With r2SCAN with HSE06 band edges, we obtain for N at the Se position in Ca₃SeS₂ (space group P-3m1) (under the most favorable growth conditions for the defect) an E_form at the VBM (q = +1) of 1.40 eV, an E_form at the VBM (q = 0) of 1.81 eV and an E_form at the VBM (q = -1) of 2.97 eV. Calculations on NbRu₄Sn₃ (space group I4/mmm) with r2SCAN yield a DOS at EF with SOC of 0.33 per eV per atom. With r2SCAN, we obtain for La7Bi (space group Fm-3m) a ⟨V_Bader⟩(La) of 32.8 Å3 and a ⟨V_Bader⟩(Bi) of 43.7 Å3. With r2SCAN, we obtain for Zr₅Rh₆In (space group Immm) a number of electrons in occupied 4d states per Zr atom of 2.9, a mean energy of the filled zirconium 4d states measured from the Fermi level of -3.13 eV, a number of electrons in occupied 4d states per Rh atom of 8.3, a mean energy of the filled rhodium 4d states measured from the Fermi level of -3.15 eV, a number of electrons in occupied 5s states per In atom of 1.1 and a mean energy of the filled indium 5s states measured from the Fermi level of -6.77 eV. Calculations on Mg₂PtZn₆ (space group C2/m) with r2SCAN (remark: elastically unstable) yield an elastic constant C44 of -7.0 GPa, an elastic constant C55 of 29.2 GPa, an elastic constant C66 of 52.8 GPa, an elastic constant C15 of -14.5 GPa, an elastic constant C25 of -14.2 GPa and an elastic constant C35 of -8.9 GPa. Calculations on SrCaCuGa (space group R3m) with r2SCAN yield a phonon-induced electrical resistivity parallel to the basal plane at 300 K of 29.23 μΩ cm, a phonon-limited resistivity along the c axis at 300 K of 36.20 μΩ cm, a dimensionless electron–phonon coupling λel-ph of 0.358 and a mean free path of electrons at 300 K of 6.583 nm. With r2SCAN, we obtain for Sc₁₀RuAl₃ (space group P6₃/mmc) a Vzz at the Ru nucleus of 14.3 ×10²¹ V/m², an asymmetry parameter of the electric field gradient at Ru of 0.00, a magnitude of the Ru quadrupole coupling constant of 159 MHz, a highest nuclear quadrupole resonance frequency of ruthenium of 47.8 MHz, a Vzz at the Al nucleus of -1.47 ×10²¹ V/m² and an asymmetry parameter of the electric field gradient at Al of 0.22. With r2SCAN, we obtain for Tb₅Tl₃ (space group I4/mcm) a density of 10.2 g/cm³. Calculations on Ba2PtAu3 (space group Pmm2) with r2SCAN yield a worst-axis ρ0λ of 52.4 ×10⁻¹⁶ Ω m². Calculations on CaCu₅ (space group R32) with r2SCAN yield a CIE L* of 76, a CIE 1976 a* coordinate of 5, a b* coordinate in CIELAB colour space of 0.00 and a metric chroma C*ab of 5. With derived from a search for surface states (r2SCAN+rVV10), we obtain for Cd₄TeSe₃ (space group Pmm2) (remark: may differ on a face or cut of like energy) a bulk bandgap retention at the surface with a semilocal functional of 96 %. With r2SCAN, we obtain for Mg3Pd4Zn4 (space group I4/mmm) a Pd–Zn nearest-neighbor distance of 2.60 Å and a Mg–Pd nearest-neighbor distance of 2.72 Å. Calculations on Cu₃NiO₆ (space group C2/m) with r2SCAN+U yield a net magnetic moment μ of 0.00 μ_B/atom. Calculations on Pt₂Te₃ (0001) on HfH₂ (101) with r2SCAN+rVV10 yield a work of separation of 1.02 J/m^2, a shortest interatomic distance across the interface of 2.50 Å and a Φ(Pt₂Te₃) − Φ(HfH₂) of 0.916 eV. Calculations on VNi7 (space group Fm-3m) with r2SCAN yield a ⟨V_Bader⟩(V) of 9.2 Å3 and a ⟨V_Bader⟩(Ni) of 10.9 Å3. With r2SCAN, we obtain for GaTa(PO₄)₂(SO₄) (space group Cc) (remark: signs depend on the cell's orientation) a second-order non-linear optical coefficient d33 of -2.00 pm/V, a second-order non-linear optical coefficient d31 of 1.26 pm/V, a second-order non-linear optical coefficient d12 of -1.25 pm/V, a second-order non-linear optical coefficient d11 of 1.07 pm/V, a second-order non-linear optical coefficient d32 of 0.86 pm/V and a second-order non-linear optical coefficient d13 of -0.74 pm/V. With r2SCAN, we obtain for BaRuIrB2 (space group I-4m2) a ħω_p of 3.49 eV, a vF,rms of 3.81 ×10⁵ m/s, an electrical resistivity times electron MFP of 17.9 ×10⁻¹⁶ Ω m², a ħω_p,min of 1.37 eV, a largest intraband plasma frequency of 4.17 eV and a product of bulk resistivity and mean free path (ρ0λ) along the optimal axis of 12.7 ×10⁻¹⁶ Ω m². Calculations on Sc₄In₂BN₇ (space group I4mm) with r2SCAN yield a formation energy per atom of -0.98 eV/atom. With r2SCAN+U, we obtain for CaZnFe(AsO₄)₂(O₂) (space group P-1) a bulk modulus B of 63.1 GPa. Calculations on La at the Ca position in Li₄Ca₂MgSi₂N₆ (space group C2/m) (under the most favorable growth conditions for the defect) with r2SCAN with HSE06 band edges (remark: further charges may be stable) yield an energy of defect formation with the Fermi level at the gap centre of 0.76 eV. With r2SCAN, we obtain for Sc₄Ir₅Ga (space group P4/mmm) an interband imaginary permittivity ε″ at 3 eV of 7.9 and an interband imaginary permittivity ε″ at 5 eV of 17. With r2SCAN, we obtain for VWP₄(1 0 -1) surface (space group Cm) (terminated by P over P and W) a work function of 5.28 eV. Calculations on NiAgCu₂ (space group I-4m2) with PBEsol yield a lowest zone-center optical phonon frequency (negative if imaginary) of 138.5 cm-1, a phonon-induced electrical resistivity parallel to the basal plane at 300 K of 2.858 μΩ cm, a phonon-limited resistivity along the c axis at 300 K of 2.530 μΩ cm, a dimensionless electron–phonon coupling λel-ph of 0.095 and a mean free path of electrons at 300 K of 32.17 nm. Calculations on PtPdTe₃S (space group Cm) with revTPSS yield an average DOS within approximately ±0.4 eV of the Fermi level of 0.443 states/eV per atom. Calculations on Cr₂PdTe₆ (space group P-31m) (uniaxially strained by +0.5% along [11-20]) with PBEsol+DMFT yield a largest screened d-shell local moment in the paramagnetic phase of 3.130 μB and a largest equal-time local magnetic moment of any d shell of 3.390 μB. Calculations on tetragonal Ba₂YCu₃O₆(1 0 1) surface (terminated by CuO over Ba) with r2SCAN yield a m_loc of the uppermost Cu sites of 0.50 μB. Calculations on Rh (metallic rhodium) with OFR2 yield an average DOS within approximately ±0.2 eV of the Fermi level of 1.291 states/eV per atom and a Fermi velocity averaged over the Fermi surface of 6.181 10⁵ m/s. With r2SCAN, we obtain for V₄Mn₅Al (space group P4/mmm) an interband imaginary permittivity ε″ at 3 eV of 22 and an interband imaginary permittivity ε″ at 5 eV of 9.3. With r2SCAN, we obtain for FeRu₄Al₅ (space group P4/mmm) a net magnetic moment μ of 0.00 μ_B/atom. Calculations on CrCoPt₆ (space group P4/mmm) with r2SCAN yield a mean atomic volume of 14.7 A^3/atom. With r2SCAN+rVV10, we obtain for C₁₉H₁₅N₃O (space group P-1) an E_above_hull of 254 meV per atom, a cohesive energy Ec of 5.21 eV/atom and a density of 1.42 g/cm³. Calculations on ThAu₂Ge₂ (space group I4/mmm) with r2SCAN yield a formation energy per atom of -0.47 eV/atom.